Simulation summary

Within DFT (LDA), Mg₄PbSeTe₄ (I4/mmm) is found to have a unit cell volume (20 atoms) of 521.1 Å³.
Rh₂Nb (Fd3̄m) was studied in MACE-MPA-0 (machine-learned potential), where its unit cell volume equals 373.9 Å³ and its number of formula units Z equals 8.